r²SCAN predicts that the 119Sn Mössbauer parameters of Sn6CuY2 (space group Cmmm, #65) has an average Mössbauer isomer shift (IS) referenced to CaSnO3 or SnO2 of 2.17 mm/s.